r²SCAN+rVV10 shifted to the HSE06 gap run on C17H11BrN2 in P-1 finished: refractive index at 589 nm (at 29° from a) = 1.66, refractive index at 589 nm (at 35° from b) = 2.37, refractive index at 589 nm (at 21° from c) = 2.39
r²SCAN shifted to the HSE06 gap run on LiBaGdS3 in Cmcm finished: refractive index at 589 nm (along a) = 2.42, refractive index at 589 nm (along b) = 2.34, refractive index at 589 nm (along c) = 2.37